Mg3ScO3N (P4/nmm, tetragonal) by a calculation of effective masses (r2SCAN on HSE06's structure, without spin-orbit coupling) (remark: or more) → electron mass in the heaviest direction 50 mₑ, hole mass in the heaviest direction 50 mₑ
Mo2TeS3 (P3m1) by r2SCAN+D4 (remark: or more) → electron mass in the heaviest direction 50 mₑ
TaNbO4Cl2 (Pm, monoclinic) by a calculation of effective masses (r2SCAN on HSE06+D3's structure, without spin-orbit coupling) (remark: or more) → electron mass in the heaviest direction 50 mₑ
Ge4HBr3·2H2O (P1, triclinic) by r2SCAN+rVV10 (remark: or more) → electron mass in the heaviest direction 50 mₑ